Simulation summary

Hf4TiN5 (No. 166), interstitial C (C_i)
functional: r²SCAN
remark: with one N atom pushed out of its site
binding energy of a single interstitial C atom: -4.14 eV
partial atomic volume of a single added C atom: 13.0 Å3